Within PBEsol+DMFT, NiSiTa (space group No. 187) is found to have a Sommerfeld parameter γ of 4.173 mJ/(mol K²).